Simulation summary

r²SCAN gives tetragonal YAgCr2O8 (space group No. 119) a ΔEf of -2.10 eV per atom.

DFT-LDA predicts that orthorhombic VCu3 (space group No. 59) has a DOS within ~0.2 eV of EF of 0.519 states/eV per atom and a ΔE relative to Fm-3m of -10.64 meV atom⁻¹.